Computed values

When Sr₅Sn₂Te₂ (Cmce) is calculated with r2SCAN+rVV10, the mean electron effective mass is 0.94 electron masses.
We ran r2SCAN+D3(BJ)-ATM on KHBr₂ (C2/c) and found that its mean electron effective mass is 0.40 electron masses.
We ran r2SCAN+U on Ba₂GdUO₆ (C2/m) and found that its mean electron effective mass is 2.00 electron masses.
We ran r2SCAN+rVV10 on Rb3CeTb2S6 (C2/m) and found that its mean electron effective mass is 0.69 electron masses.
We ran r2SCAN+rVV10 on K2GeSe3 (P-1) and found that its mean electron effective mass is 1.30 electron masses.
When chalcopyrite BeSnP₂ is calculated with HSE06 with spin-orbit coupling where it matters, over all directions, the mean electron effective mass is 0.35 electron masses.
When Cs₂Na₃Br₅ (C2/m) is calculated with r2SCAN+rVV10, the mean electron effective mass is 0.37 electron masses.
We ran GLLB-SC on ZrSnSe₂S₂ (P-4) and found that its mean electron effective mass is 0.64 electron masses.
We ran r2SCAN+U on Cu₅Mn₂O₂(PO₄)₄ (C2) and found that its mean electron effective mass is 12.00 electron masses.
We ran r2SCAN+rVV10 on Na₅I₄Br (I4/mmm) and found that its mean electron effective mass is 0.31 electron masses.
We ran r2SCAN on trisodium phosphate (I-42m) (on the lattice of Ag3PO4) and found that its mean electron effective mass is 0.51 electron masses.
When Sr₂BiTaO₆ (C2/m) is calculated with PBEsol, the mean electron effective mass is 0.48 electron masses.
When C₁₃H₂₀BrNO₂ (P-1) is calculated with r2SCAN+rVV10, the mean electron effective mass is 7.10 electron masses.
We ran r2SCAN on Sr₂Bi₂O₇ (C2/m) (on the lattice of Sr2V2O7) and found that its mean electron effective mass is 0.40 electron masses.
We ran HSE06 on Zr3TiO8 (P-43m) (at 7.5 GPa) (remark: doubtful) and found that its mean electron effective mass is 2.44 electron masses.
When SrMg2Ga2N4 (Cm) is calculated with r2SCAN, the mean electron effective mass is 0.23 electron masses.
We ran r2SCAN on CaCuMg₁₄O₁₆ (P4/mmm) and found that its mean electron effective mass is 5.90 electron masses.
When YSe₃O₉ (Cc) is calculated with r2SCAN, the mean electron effective mass is 25.00 electron masses.
When Cs2InAs (Amm2) is calculated with r2SCAN+rVV10, the mean electron effective mass is 1.00 electron masses.
We ran LDA on AgAuN₂O₆ (P2) (at 8 GPa) and found that its mean electron effective mass is 1.81 electron masses.
When C2H2N6O4 (P21/c) (at 2 GPa) is calculated with r2SCAN+D3(BJ) (remark: doubtful: two programs disagree under rVV10), the mean electron effective mass is 6.09 electron masses.
We ran r2SCAN+D4 on Cs₄Au₂PAs (Amm2) and found that its mean electron effective mass is 0.42 electron masses.
We ran LDA on C4H5N3O5 (P-1) (at 1 GPa) (remark: doubtful) and found that its mean electron effective mass is 4.92 electron masses.
We ran r2SCAN on RbSmMo₂O₈ (Pbcn) and found that its mean electron effective mass is 3.30 electron masses.
When RbKLi₂Te₂ (P4mm) is calculated with r2SCAN+rVV10, the mean electron effective mass is 0.28 electron masses.
When a nanosheet of Te₂Se (P6₃mc) (2 layers) is calculated with HISS+SOC, the mean electron effective mass is 0.13 electron masses.
We ran r2SCAN on Cu₂MoO₄ (Fd-3m) and found that its mean electron effective mass is 2.00 electron masses.
When MnZrO4 (P2/c) is calculated with r2SCAN+U, the mean electron effective mass is 2.00 electron masses.
When SrPtBr₆ (C2/c) is calculated with r2SCAN+rVV10, the mean electron effective mass is 1.50 electron masses.
We ran r2SCAN+U on Sr₂Co(CO₃)F₅ (P2₁/c) and found that its mean electron effective mass is 38.00 electron masses.
When YbHf(PO4)2 (C2/m) is calculated with r2SCAN, the mean electron effective mass is 1.10 electron masses.
We ran r2SCAN on La₂TeO₅ (P2₁/c) and found that its mean electron effective mass is 2.40 electron masses.